Compound; Space group; Case; Method; Remark; Mean radial displacement of the defect's first coordination shell (positive outward) [angstrom]; Displacement d_max of the most displaced host atom [angstrom]
ordered MoS0.5Te1.5; P-6m2; neutral antisite molybdenum on the tellurium sublattice (Mo_Te) (site 3 of 3), simulation box of 36 atoms; r²SCAN+rVV10; -; -0.169; 0.169
Ba1 Mo1 O3; R-3m; neutral vacancy on the oxygen sublattice (V_O) (site 2 of 2), simulation box of 30 atoms; r2SCAN meta-GGA; doubtful; -0.119; 0.248
Cu14InGa; P4/mmm; neutral Ga-on-Cu antisite (site 2 of 5), 32-atom cell; r2SCAN meta-GGA; -; 0.016; 0.020
Au5 O2 Rb7; Immm; neutral vacancy on the gold sublattice (V_Au) (10-fold site), simulation box of 28 atoms; DFT (PBEsol); doubtful: a label or description may not fit the structure that was computed; -0.149; 1.934